Compound, Space group, Method, Worst-axis ρ0λ [×10⁻¹⁶ Ω m²]
Ca1 Ga4 Ir4 La1, "P4/mmm, no. 123", DFT (r2SCAN), 24.2
Ag1 In1 Y1, "Pnma, no. 62", DFT (r2SCAN), 28.5